Formula & Space group & Functional & Remark & Result \\
\hline
NaClF & #139 & TPSS & - & unit-cell volume 216.8 Å³; number of atoms in the cell 12 \\
TaGeSi & #22 & DFT-PBEsol & - & unit cell volume 363.5 Å³; number of atoms in the cell 24 \\
BeZn2Se3 & Imm2 & r2SCAN+D3(BJ)-ATM & - & unit cell volume (Z = 2) 245.9 Å³; volume per atom 20.50 Å³ \\
Zr$_2$V$_3$Ir & #166 & MS-PBEl & - & cell volume V (hexagonal axes) 296.4 Å³; number of formula units Z 3; volume per atom 16.47 Å³ \\
BaNiS2 & I212121 & DFT (r2SCAN) & - & unit-cell volume (16 atoms) 370.7 Å³ \\
LiAlTi$_2$O$_6$ & #25 & SevenNet-l3i5 (machine-learned potential) & doubtful: it relaxed to a cell whose proportions differ from the given one's by over 8% & cell volume (Z = 1) 140.0 Å³ \\
GeTe5 & Cmcm & rVV10 & - & volume of the unit cell 828.6 Å³; number of formula units Z 4 \\
IrTeSe$_2$ & #1 & DFT (r2SCAN) & - & volume of the conventional unit cell (Z = 2) 196.3 Å³ \\
W2Ru5Cu & Amm2 & DFT (r2SCAN) & - & volume of the unit cell (16 atoms) 221.0 Å³ \\
HfGaSn$_2$ & #139 & DFT (r2SCAN) & - & unit cell volume (8 atoms) 170.7 Å³ \\
BaCaTiO$_4$ & #12 & DFT-PBE & - & cell volume V 454.4 Å³; number of formula units Z 4 \\
Hf$_2$PtCu & #123 & DFT (r2SCAN) & - & conventional cell volume 69.66 Å³; number of atoms in the cell 4 \\
NiMn(OH)6 & P1 & r2SCAN+U+rVV10 & - & cell volume V (14 atoms) 97.44 Å³ \\
Y$_2$GeTe & #160 & r2SCAN+rVV10 & - & volume of the conventional unit cell (hexagonal axes, Z = 3) 332.9 Å³ \\
YRh5 & P6/mmm & DFT (r2SCAN) & - & unit cell volume (6 atoms) 100.0 Å³; volume per atom 16.67 Å³ \\
VO$_2$F & #9 & DFT (r2SCAN) & - & unit cell volume 585.6 Å³; number of formula units Z 12 \\
BaZrTi$_2$O$_7$ & #74 & DFT (LDA) & - & volume of the unit cell 520.2 Å³; number of formula units Z 4 \\
Sc$_{15}$Os$_5$C$_{19}$ & #10 & r2SCAN+rVV10 & - & unit cell volume 915.7 Å³; number of atoms in the cell 78 \\
TaVO$_5$ & #9 & r2SCAN+U & - & unit cell volume 401.0 Å³; number of atoms in the cell 28 \\
CoPtNi$_2$N & #123 & DFT-PBEsol & not the ground state & volume of the conventional unit cell (5 atoms) 52.72 Å³ \\
rock salt LiCl & - & WC & - & volume of the unit cell 130.6 Å³; number of atoms in the cell 8 \\
K$_2$NiH$_4$ & #139 & AM05 & - & unit cell volume 181.1 Å³; number of formula units Z 2 \\
KInSe$_2$ & #122 & DFT-PBEsol & - & volume of the conventional unit cell 507.9 Å³; number of atoms in the cell 16 \\
beta-NaFeO2-type MgSiN$_2$ & - & DFT (r2SCAN) & - & cell volume 169.6 Å³; number of formula units Z 4; volume per atom 10.60 Å³ \\